Formula & Space group & Method & Result \\
\hline
VMoRhPt & Pmmm, no. 47 & r²SCAN & ρ × λ (worst axis) 8.73 ×10⁻¹⁶ Ω m² \\
V$_3$SeBr$_7$ & Cm, no. 8 & r2SCAN+U+rVV10 & basal spacing of the crystal 6.07 Å; shortest interlayer contact 3.79 Å \\